Simulation summary

We ran r2SCAN meta-GGA on Y3CoSi2 (space group Pnma, no. 62) and found that its μ_0M_s is 0.009 T and its spin polarization ratio at the Fermi level is 62 %.

When K2InPuCl6 (space group P21/c, no. 14) is calculated with r2SCAN+rVV10, the μ_0M_s is 0.19 T.

When La4FeCl5 (space group C2/m) is calculated with r2SCAN+rVV10, the μ_0M_s is 0.039 T and the spin polarization ratio at the Fermi level is 34 %.

We ran r2SCAN meta-GGA on Eu2MgWO6 (space group I4/m, no. 87) and found that its μ_0M_s is 1.34 T.

When Sc7Ag2Te2 (space group Imm2, no. 44) is calculated with r2SCAN meta-GGA, the μ_0M_s is 0.11 T and the spin polarization ratio at the Fermi level is 16 %.

We ran r2SCAN meta-GGA on YSc4Mg (space group P4/mmm, no. 123) and found that its μ_0M_s is 0.058 T and its spin polarization ratio at the Fermi level is -18 %.

When NaVP2Se6 (space group C2, no. 5) is calculated with r2SCAN+rVV10, the μ_0M_s is 0.096 T.

When Sr2NiCuN (space group P4/mmm) is calculated with r2SCAN meta-GGA, the μ_0M_s is 0.040 T and the spin polarization ratio at the Fermi level is 0.0 %.